Computed values

With PBE, we obtain for PbSi4Ge5 (space group Cm, no. 8) a volume of the unit cell of 479.9 Å³ and a number of atoms in the cell of 20.

With PET-MAD-S 1.6 (machine-learned potential), we obtain for Cd4SSe2Te (space group I-42m, no. 121) a volume of the unit cell of 470.4 Å³ and a number of formula units Z of 2.

Calculations on LaNi3Ga4 (space group P4/mmm, no. 123) with r2SCAN yield a cell volume of 130.6 Å³ and a number of atoms in the cell of 8.

With GFN1-xTB (tight binding), we obtain for SnZr3S4Se4 (space group P3m1, no. 156) (remark: doubtful: it relaxed to a cell whose proportions differ from the given one's by over 8%) a volume of the unit cell of 260.5 Å³ and a number of formula units Z of 1.

With PET-OMAD-S+D3(BJ) (machine-learned potential), we obtain for GeNH6F (space group R3m, no. 160) a cell volume V (hexagonal axes, 27 atoms) of 264.7 Å³.

With PBE, we obtain for LiScS2 (space group R-3m, no. 166) a cell volume (hexagonal axes, Z = 3) of 216.1 Å³.

With r2SCAN, we obtain for HfSn3S8 (space group R-3m) a volume of the unit cell (hexagonal axes, 36 atoms) of 848.9 Å³ and a volume per atom of 23.58 Å³.

With revPBE, we obtain for Bi4GeTe7 (space group P-3m1, no. 164) (remark: it relaxed far from the starting structure) a conventional cell volume of 537.8 Å³ and a number of atoms in the cell of 12.

Calculations on YIn3N4 (space group Pmn2_1, no. 31) with r2SCAN yield a cell volume V (Z = 2) of 259.0 Å³.

With PBEsol, we obtain for SiGeO4 (space group C222_1, no. 20) a volume of the conventional unit cell of 347.1 Å³ and a number of formula units Z of 4.

Calculations on ordered In0.5Al0.5P0.5Sb0.5 (space group Pmm2, no. 25) with PBE yield a conventional cell volume of 111.8 Å³, a number of atoms in the cell of 4 and a volume per atom of 27.96 Å³.

With r2SCAN, we obtain for Ca8Mn3N8 (space group C2/m) a unit-cell volume of 611.4 Å³ and a number of formula units Z of 2.